Calculated properties

formula & symmetry & theory & result \\
\hline
CaHPZn & R-3m & PET-OMAD-S (machine-learned potential) & cell volume V (hexagonal axes) 385.9 Å³; number of formula units Z 6 \\
C16H18ClNO2 & P21 & r2SCAN+rVV10 & conventional cell volume (Z = 2) 702.2 Å³; volume per atom 9.240 Å³ \\
Br8Lu2Sn & P2 & optB86b-vdW & cell volume V 364.0 Å³; number of atoms in the cell 11 \\
CdZnSnO4 & Imma & DFT-LDA & cell volume (28 atoms) 350.8 Å³ \\
Sr2SnC3 & Pbam & r2SCAN+rVV10 & unit cell volume (Z = 8) 1005 Å³ \\
HgO2Zn & Cmmm & SevenNet-l3i5 (machine-learned potential) & volume of the unit cell 256.0 Å³; number of formula units Z 4; volume per atom 16.00 Å³ \\
Er3BeCrS7 & P63 & r²SCAN & cell volume V (Z = 2) 467.3 Å³ \\
Ca3YO4 & I4/mmm & HSE & cell volume (16 atoms) 218.9 Å³ \\
Cd2SeTe & R3m & PBE+D3(BJ) & unit cell volume (hexagonal axes) 375.3 Å³; number of atoms in the cell 12 \\
LaMn4Si2 & P42/mnm & r²SCAN & unit cell volume 243.5 Å³; number of atoms in the cell 14 \\
GaGeMn4 & P4/nmm & r²SCAN & cell volume V (Z = 2) 168.0 Å³ \\
half-Heusler HfRhSb & - & rSCAN & unit cell volume (12 atoms) 246.2 Å³; volume per atom 20.52 Å³ \\
Al3Bi3In4P4 & R3m & r²SCAN & volume of the conventional unit cell (hexagonal axes) 1188 Å³; number of formula units Z 3 \\
CCl2F3I & Cmce & r2SCAN+D3(BJ) & volume of the conventional unit cell (56 atoms) 1177 Å³ \\
FLa2N5Nb2 & Cm & r2SCANh & unit cell volume (20 atoms) 274.4 Å³ \\
Cd3HgS4 & R3m & AM05 & cell volume (hexagonal axes) 596.3 Å³; number of formula units Z 3 \\
zinc-blende InSb & - & GGA-PBEsol & conventional cell volume (Z = 4) 277.2 Å³; volume per atom 34.65 Å³ \\
Mo2O12STe & I4mm & PET-OMAD-S (machine-learned potential) & unit cell volume (32 atoms) 476.5 Å³ \\
NiAuSn4 & P4/mmm & BLYP & unit cell volume (Z = 1) 153.2 Å³ \\
ClCoSe & C2/m & r2SCAN+rVV10 & volume of the conventional unit cell 226.2 Å³; number of formula units Z 4; volume per atom 18.85 Å³ \\
C22H28I2N4Ni & P-1 & r2SCAN+rVV10 & unit cell volume (57 atoms) 578.6 Å³; volume per atom 10.15 Å³ \\
BiBr2LiPo & R3m & optB86b-vdW & cell volume (hexagonal axes, 15 atoms) 479.4 Å³ \\
RhHg & Pm-3m & r²SCAN & unit cell volume (2 atoms) 33.56 Å³; volume per atom 16.78 Å³ \\
PdTi2W & P4/mmm & LAK & volume of the unit cell (Z = 1) 65.78 Å³ \\
Ir4PdGa5 & P4/mmm & r²SCAN & unit cell volume (10 atoms) 140.2 Å³ \\
hcp Ta & P63/mmc & MS2 & volume of the conventional unit cell 36.16 Å³; number of atoms in the cell 2 \\
Al5AsP4 & I-4 & GFN1-xTB (tight binding) & volume of the conventional unit cell 428.6 Å³; number of formula units Z 2; volume per atom 21.43 Å³ \\
Ba2InO6P & Fm-3m & r²SCAN & unit cell volume 494.6 Å³; number of atoms in the cell 40 \\
AuNi8PdSn2 & P-1 & GGA-PBEsol & unit-cell volume 152.4 Å³; number of formula units Z 1 \\
Bi2Sb2SeTe5 & R3m & MACE-MPA-0+D3(BJ) (machine-learned potential) & unit cell volume (hexagonal axes, 30 atoms) 955.0 Å³ \\
CdH4Pb & P4/mmm & PET-OMAD-S (machine-learned potential) & conventional cell volume (6 atoms) 72.65 Å³; volume per atom 12.11 Å³ \\
AsLaP4Sc4 & Imm2 & r²SCAN & conventional cell volume (20 atoms) 420.7 Å³ \\